DFT results

r²SCAN and r²SCAN+rVV10 predicts that BaPdS2 [Cmcm] has a static relative permittivity of 20.

r²SCAN+rVV10 predicts that RbIBr [I4/mmm] has a shortest I–I distance of 2.82 angstrom, a shortest I–Br bond length of 3.11 angstrom and a shortest Rb–Br bond length of 3.40 angstrom.

rVV10 gives Fe2Ga2O5 [P-3m1] (without spin polarization) a mean atomic volume of 11 Å^3/atom.

r²SCAN+U gives V4O7F5 [P1] a Pugh's ratio B/G of 0.69, a speed of longitudinal sound waves of 4.84 km s⁻¹, a transverse speed of sound of 3.41 km s⁻¹, a Debye sound velocity vD of 3.70 km s⁻¹, a Debye characteristic temperature of 474 K and a minimum lattice thermal conductivity of 1.2 W m⁻¹ K⁻¹.